At the r2SCAN meta-GGA level, NaYS2O8 (space group #11) (at 300 K) shows a 3rd-order/2nd-order force ratio in percent for thermal displacements with classical statistics of 13.
At the r2SCAN+rVV10 level, SrAs (space group #189) (at 600 K) shows a 3rd-order/2nd-order force ratio in percent for thermal displacements with classical statistics of 30, a percentage contribution of four-phonon processes to the scattering of heat-carrying phonons of 12 and a percentage contribution of tunneling to thermal conductivity of 11.
According to r2SCAN meta-GGA, Ta2La2SrN6 (space group #139) (at 600 K) has a 3rd-order/2nd-order force ratio in percent for thermal displacements with classical statistics of 19, a percentage contribution of four-phonon processes to the scattering of heat-carrying phonons of 22 and a percentage contribution of tunneling to thermal conductivity of 20.
At the r2SCAN meta-GGA level, ordered Mg0.75Cd0.25S (space group #215) (at 600 K) shows a 3rd-order/2nd-order force ratio in percent for thermal displacements with classical statistics of 29, a percentage contribution of four-phonon processes to the scattering of heat-carrying phonons of 20 and a percentage contribution of tunneling to thermal conductivity of 4.